When Sr5Sn3 (I4/mcm) (wavelength: 633, thickness: 10) is calculated with DFT-PBEsol, the CIELAB b* is 8, the CIELAB chroma C*ab is 9, the solar-weighted absorptance of a planar surface is 51 %, the luminous transmittance in daylight (10 nm film) is 25 %, the spectral width of the hyperbolic region is 0.00 eV and the polarised reflectance contrast ΔR at 633 nm is 2 points.